Computed values

## InAl3P3As [Pmm2]
PBEsol results
conventional cell volume: 177.6 Å³
number of formula units Z: 1